r2SCAN meta-GGA gives tetragonal IrRhLaSi2 (space group I-4m2) a R(450 nm) of 42 %, a R(550 nm) of 44 %, a R(633 nm) of 46 % and a R(650 nm) of 46 %.
r2SCAN meta-GGA predicts that cubic AlZnAgMg (space group F-43m) has a R(450 nm) of 84 %, a R(550 nm) of 85 %, a R(633 nm) of 85 % and a R(650 nm) of 85 %.
r2SCAN meta-GGA gives monoclinic V6C5 (space group C2/m) a R(450 nm) of 47 %, a R(550 nm) of 52 %, a R(633 nm) of 56 % and a R(650 nm) of 56 %.
r²SCAN+rVV10 predicts that hexagonal BiAm3 (space group P63/mmc) has a R(450 nm) of 47 %, a R(550 nm) of 49 %, a R(633 nm) of 49 % and a R(650 nm) of 50 %.